DFT results

- AgCr2Se3Br (R-3m): GGA-PBE volume of the conventional unit cell (hexagonal axes) 962.2 Å³, number of atoms in the cell 42
- MgCdO2 (R-3m): LDA volume of the conventional unit cell (hexagonal axes) 132.2 Å³, number of formula units Z 3, volume per atom 11.02 Å³
- CdMg4Se5 (I-4m2): GGA-PBEsol volume of the conventional unit cell 531.1 Å³, number of formula units Z 2
- GaAl2As3 (P3m1): GGA-PBEsol volume of the conventional unit cell (6 atoms) 137.2 Å³